Simulation summary

Ga₇As₄Sb₃ [R3, no. 146] | PBE | cell volume (hexagonal axes, Z = 3): 1105 Å³
Ba2FeSnO6 [P4/mmm] | PET-OMat-S (machine-learned potential) | cell volume: 139.7 Å³ | number of formula units Z: 1
Mg2HfZrO6 [P4/mmm] | PBE | cell volume: 137.3 Å³ | number of formula units Z: 1
L10 VPt | OFR2 | cell volume (2 atoms): 27.71 Å³
Sc2BC2 [I4/mmm] | r²SCAN+rVV10 | cell volume: 117.7 Å³ | number of atoms in the cell: 10
Sr₂ZnGa₃Al₄ [P-4m2, no. 115] | r²SCAN+SOC | cell volume (Z = 1): 209.6 Å³ | volume per atom: 20.96 Å³
NiAu₄ [I4/m, no. 87] | MACE-MPA-0 (machine-learned potential) | cell volume: 166.4 Å³ | number of atoms in the cell: 10
ZnBeO₂ [I-42d, no. 122] | r²SCAN | cell volume (16 atoms): 144.0 Å³
MgCd₂Te₃ [P3m1, no. 156] | PBEsol+D3 | cell volume: 199.5 Å³ | number of formula units Z: 1
Cs₂Rb₂K₃NaS₄ [Fmm2, no. 42] | PBEsol | cell volume: 1566 Å³ | number of formula units Z: 4
CaVO3 [P21/c] | r²SCAN+U | cell volume: 215.2 Å³ | number of atoms in the cell: 20 | volume per atom: 10.76 Å³
monoclinic La₂Ti₂O₇ | r²SCAN+rVV10 | cell volume (44 atoms): 554.0 Å³
BaCdPt₂Ga [I-4m2, no. 119] | AM05 | cell volume: 220.2 Å³ | number of formula units Z: 2
C₁₀H₁₀Au₂Cl₂N₂S₂ [P-1, no. 2] | r²SCAN+D3(BJ) | cell volume (56 atoms): 740.0 Å³ | volume per atom: 13.21 Å³
Ta₃Cr₃N₄ [P4mm, no. 99] | PBEsol (remark: doubtful) | cell volume: 103.5 Å³ | number of atoms in the cell: 10 | volume per atom: 10.35 Å³
GdPdGe [P-62m] | PBEsol | cell volume (Z = 3): 172.7 Å³
Ba2CoO3I [P4/nmm] | r²SCAN+U+rVV10 | cell volume: 285.6 Å³ | number of formula units Z: 2
Mg₄BrClI₆ [Cm, no. 8] | rVV10 | cell volume: 780.9 Å³ | number of formula units Z: 2
CaAu [Cmcm, no. 63] | PBEsol | cell volume (Z = 4): 196.3 Å³
Mg₂ScAu₂Ga₂ [R-3m, no. 166] | PBEsol | cell volume (hexagonal axes, 21 atoms): 385.5 Å³
HgPb₃Se₃Te [R3m, no. 160] | PBEsol | cell volume (hexagonal axes, 24 atoms): 732.5 Å³
Ba₄Cd₄Ge₁₉ [I-43m, no. 217] | r²SCAN | cell volume: 1328 Å³ | number of formula units Z: 2 | volume per atom: 24.60 Å³
Li₃ScNi₂ [Cm, no. 8] | r²SCAN | cell volume: 2431 Å³ | number of atoms in the cell: 144
cubic CdF₂ | PBE+D3(BJ) | cell volume (Z = 4): 162.1 Å³